compound & space group & system & theory & volume [Å³ per atom] \\
\hline
rhombohedral ordered Mg0.6Hg0.4S0.2Te0.8 & R3m & uniaxially strained by +1% along [1-100] & PET-OMat-S (machine-learned potential) & 33.2 \\
orthorhombic CuNbS3 & Pnma & - & r2SCAN & 20.0 \\